First-principles data

Crystal & Space group & System & Functional & Remark & Result & experiment \\
\hline
NbAg$_{3}$Se$_{2}$S$_{2}$ & Cmm2 & F at the S position (F$_{S}$) & r2SCAN+rVV10 with HSE06 band edges & - & transition level ε(0/+) measured from the VBM 1.19 eV; transition level ε(0/+) measured down from the CBM 1.09 eV; transition level ε(-/0) measured from the VBM 1.58 eV; transition level ε(-/0) measured down from the CBM 0.70 eV & - \\
In$_{2}$MgLa$_{3}$ & P-3m1 & - & DFT (r2SCAN) & - & electrical resistivity at 300 K 140 μΩ-cm & - \\
AlPtTb & Pnma & - & DFT (r2SCAN) & - & N(E$_{F}$) 0.47 per eV per atom & - \\
InBN$_{2}$ & P-4m2 & biaxial ε$_{∥}$ = +1.5%, (110) plane & DFT (r2SCAN) & without LO-TO splitting & highest Γ-point phonon frequency 881 cm⁻¹ & - \\
Ag$_{32}$TaSc$_{31}$ & Im-3m & - & DFT (PBEsol) & the magnetic order is undecided & largest local moment 1.01 μ_B; μ$_{0M}$ 0.00 T; magnitude of the spin polarization at the Fermi level 0.00 %; energetic preference for ferromagnetism over the lowest-lying alternative ordering -2 meV per magnetic atom & - \\
Zn$_{2}$Sr$_{3}$Si$_{3}$ & Cmcm & - & DFT (r2SCAN) & - & interband contribution to ε$_{2}$ at 3 eV 10; interband contribution to ε$_{2}$ at 5 eV 6.7 & - \\
FeCoLi$_{4}$O$_{6}$ & P1 & - & r2SCAN+U & - & atomic volume 8 Å³ per atom & - \\
Li$_{3}$SbS$_{3}$ & Pna2$_{1}$ & - & DFT (r2SCAN) & - & RMS atomic displacement (Li, a axis, 298 K) 0.160 Å; rms displacement u$_{rms}$ of Li along [010] at T = 298 K 0.149 Å; 298 K rms displacement ⟨u_c²⟩^(1/2) of lithium atoms 0.185 Å; RMS atomic displacement (Sb, a axis, 298 K) 0.111 Å; rms displacement u$_{rms}$ of Sb along [010] at T = 298 K 0.114 Å; 298 K rms displacement ⟨u_c²⟩^(1/2) of antimony atoms 0.113 Å & - \\
Ti6MnTe2 & P-62m & - & r2SCAN + spin-orbit coupling & - & magnetization due to electron spin 0.21 T & - \\
hexagonal Nd(0001)/rhombohedral LaCuO$_{2}$(01-12) interface & - & - & r2SCAN+rVV10 with HSE06 band edges & this method failed a lab check: a barrier's change between two metals on one substrate; 4f levels left out & n-type Schottky barrier 1.02 eV; p-type Schottky barrier 2.80 eV & - \\
bilayer with LaOCl on top of ZrS$_{2}$ & - & - & r2SCAN+rVV10 with HSE06 band edges & - & CBM of LaOCl relative to ZrS$_{2}$ 2.87 eV & - \\
cubic CaSe(100)/rhombohedral KHoS$_{2}$(10-14) interface & - & - & r2SCAN+rVV10 with HSE06 band edges & 4f levels left out & VBM of CaSe relative to KHoS$_{2}$ 0.644 eV; CBM of CaSe relative to KHoS$_{2}$ 0.311 eV & - \\
CoPO$_{3}$F·3H$_{2}$O & P-1 & - & r2SCAN+U+rVV10 & - & Curie–Weiss temperature -3.9 K & - \\
PtLaSb & F-43m & - & r2SCAN+rVV10 & - & Pugh's ratio B/G 3.18; longitudinal elastic wave velocity (v$_{l}$) 3.77 km/s; shear wave velocity 1.77 km/s; average speed of sound 2.00 km/s; Debye temperature T$_{D}$ 200 K; minimum lattice contribution to the thermal conductivity 0.46 W/m·K & - \\
B1 NbC & - & - & r2SCAN, Reuss's bound at 300 K & - & Reuss bulk modulus K$_{R}$ at room temperature (r2SCAN) 300.8 GPa & bulk modulus = 320 GPa (298 K, isothermal) \\
Al$_{6}$AuNiY$_{2}$ & P4mm & - & DFT (r2SCAN) & - & hyperbolic spectral bandwidth Δ(ħω) 0.00 eV; average interband contribution to Im(ε) in the 800–2500 nm range 32 & - \\
IrBiBa$_{2}$O$_{6}$ & P-1 & - & DFT (r2SCAN) & has imaginary modes & softest phonon mode frequency (negative if unstable) -468 cm⁻¹ & - \\
ZnNi$_{5}$S & P4/mmm & - & DFT (r2SCAN) & - & hyperbolic spectral bandwidth Δ(ħω) 0.00 eV; average interband contribution to Im(ε) in the 800–2500 nm range 62 & - \\
AcP & Fm-3m & temperature: 300 & DFT (r2SCAN) & - & κ$_{L}$ along c at room temperature (r2SCAN-BTE) 11.31 W/m·K & - \\
Ti$_{4}$BaO$_{9}$ & Pmmn & Al at the Ti position (Al$_{Ti}$), Wyckoff 4e, fractional coordinates (0.25, 0.54, 0.69), defect formation energy minimized over allowed chemical potentials & r2SCAN with HSE06 band edges & further charges may be stable & formation energy at the VBM for charge state +2 -0.97 eV; formation energy at the VBM for charge state -1 2.78 eV & - \\
BeSiAsP & Cc & Zn at the Si position (Zn$_{Si}$) & r2SCAN, against HSE06's band edges & - & deepest defect level measured from the nearest band edge 0.52 eV & - \\
LaNbGa & P4/nmm & - & DFT (r2SCAN) & - & V$_{zz}$(La) -3.80 ×10²¹ V/m²; quadrupole asymmetry parameter for lanthanum 0.00; La quadrupolar coupling constant C$_{Q}$ (absolute value) 18.9 MHz; highest-frequency La NQR line 4.05 MHz; V$_{zz}$(Nb) -1.99 ×10²¹ V/m²; quadrupole asymmetry parameter for niobium 0.00 & - \\
LaPd$_{5}$ deposited on GaN(0001) & - & - & r2SCAN with HSE06 band edges & this method failed its lab check & n-type Schottky barrier 0.70 eV; p-type Schottky barrier 2.45 eV & - \\
Bi$_{2}$Sr$_{3}$ & R-3 & at T = 600 K & r2SCAN+rVV10 & metallic, and in good metals electrons carry most of the heat; the lattice part leaves out scattering by electrons, so may be too high & κ$_{lat}$ (a axis) 0.54 W/m·K; κ$_{ph}$ ∥ b 0.54 W/m·K; κ$_{L}$ along c 0.50 W/m·K & - \\